Simulation summary

formula, method, remark, vibrational contribution to the entropy at 300 K [k_B per atom], zero point energy E_ZP [meV atom⁻¹]
a-(Sc2O3)0.279(Al2O3)0.271(HfO2)0.45, r2SCAN+rVV10, a learned potential made the glass, 2.04, 75.9
a-(HfO2)0.699(Ta2O5)0.227(ZrO2)0.074, r2SCAN+rVV10, a learned potential made the glass, 2.44, 69.5
"a-B29C65N6 (at.%, ρ = 2.743 g/cm³)", r2SCAN+rVV10, a learned potential made the glass, 0.655, 152
a-(HfO2)0.663(SiO2)0.232(Al2O3)0.105, r2SCAN+rVV10, a learned potential made the glass, 2.16, 79.2